CoAl3O6 in R3 by r2SCAN+U -> volume 8.5 Å³/atom
SrAu3Bi3 in P63/m by r2SCAN+rVV10 -> nearest neighbours (Au–Bi) 2.85 Å, nearest neighbours (Sr–Au) 3.32 Å
Ba2OTe in P4/nmm, antisite O on the Te sublattice by r2SCAN+rVV10 with HSE06 band edges -> zero phonon line (electron capture at charge +1) 2.30 eV, relaxation energy (electron capture at charge +1) 0.63 eV, mean phonon energy (electron capture at charge +1) 26 meV, lower bound on the Huang Rhys factor (electron capture at charge +1) 23.7, classical barrier to nonradiative capture (electron capture at charge +1) 1.11 eV, emission peak if radiative (electron capture at charge +1) 1.67 eV
MnPS4 in P-1 by r2SCAN+rVV10 -> Neel temperature 34 K, mean field temperature 81 K, Curie Weiss temperature -16 K, magnon bandwidth 14 meV, fastest magnon speed 4.9 km/s, slowest magnon speed 1.5 km/s